At the r2SCAN meta-GGA level, full-Heusler Fe2NbAl (space group Fm-3m) shows a magnetic moment per formula unit of 0.00 μB.
At the r²SCAN+U level, CoMnF6 (space group P2/c) shows a magnetic moment per formula unit of 0.00 μB.
At the r2SCAN meta-GGA level, Fe4CoGe (iron cobalt germanide) (space group P4/mmm) (remark: the magnetic order is undecided) shows a magnetic moment per formula unit of 12.25 μB.
According to HSEsol, L12 FePt3 (space group Pm-3m) has a magnetic moment per formula unit of 5.37 μB.
At the HSE06 hybrid DFT level, Ca2Te3O8 (space group C2/c) shows a magnetic moment per formula unit of 0.00 μB.
At the r²SCAN+U level, NiFeHTeO6 (space group P1) shows a magnetic moment per formula unit of 3.0 μB.
According to r2SCAN meta-GGA, RuCuF6 (ruthenium copper fluoride) (space group P-31c) (remark: another spin order may be lower) has a magnetic moment per formula unit of 3.00 μB.
At the DFT-LDA level, InZr6N4 (space group Cmcm) shows a magnetic moment per formula unit of 0.00 μB.
At the r²SCAN+rVV10 level, Ba8MnFe3S16 (space group Pm) (remark: the magnetic order is undecided) shows a magnetic moment per formula unit of 6.13 μB.
According to WC, intermetallic Cu2CoSn (space group Fm-3m) (remark: other calculations of this phase find no net moment) has a magnetic moment per formula unit of 0.92 μB.
At the r²SCAN+rVV10 level, LaCoBe2 (space group R-3m) shows a magnetic moment per formula unit of 0.00 μB.
According to r²SCAN+rVV10, TaNi6In (space group P4/mmm) has a magnetic moment per formula unit of 0.00 μB.
At the r2SCAN meta-GGA level, intermetallic Ba5SrPd (space group Immm) shows a magnetic moment per formula unit of 0.01 μB.
According to v2-sregTM, intermetallic TiCu (space group Pmma) has a magnetic moment per formula unit of 0.35 μB.
At the r2SCAN meta-GGA level, D019 YMg3 (space group P63/mmc) shows a magnetic moment per formula unit of 0.00 μB.
According to r2SCAN meta-GGA, intermetallic LiGa2 (space group Immm) has a magnetic moment per formula unit of 0.00 μB.
At the DFT-LDA level, intermetallic FeNi (space group Pm-3m) shows a magnetic moment per formula unit of 3.37 μB.
According to DFT (PBE), Pb2Bi2O4S (space group C2/m) has a magnetic moment per formula unit of 0.00 μB.
At the r2SCAN meta-GGA level, BaCuSi (barium copper silicide) (space group P6_3/mmc) shows a magnetic moment per formula unit of 0.00 μB.
According to r²SCAN+U, Na3NiO4 (space group Pmn21) has a magnetic moment per formula unit of 5.00 μB.
According to r²SCAN+rVV10, barium hexathiodiphosphate(IV) (Ba2P2S6) (space group P2_1/c) has a magnetic moment per formula unit of 0.00 μB.
According to r2SCAN meta-GGA, intermetallic CrFeCoPb (space group F-43m) (remark: doubtful: the cells may be in different spin or electronic states, so their differences needn't come from the stated change; another spin order may be lower) has a magnetic moment per formula unit of 5.44 μB.
According to HSE06 hybrid DFT, intermetallic Mn3Sn2 (space group Pnma) has a magnetic moment per formula unit of 12.55 μB.
At the r²SCAN+rVV10 level, potassium hexachloromolybdate(IV) (K2MoCl6) (space group I4/mmm) shows a magnetic moment per formula unit of 0.00 μB.